r²SCAN predicts that orthorhombic chromium cobalt boride CrCoB (#69) has a volume of the conventional unit cell (Z = 8) of 213.6 Å³.